Computed values

According to DFT (r2SCAN), CrAl5 [P6322] has an entropy at 298.15 K of 128.22 J/(mol K).

At the DFT (r2SCAN) level, BaAgP [P63/mmc, #194] shows an entropy at 298.15 K of 122.40 J/(mol K).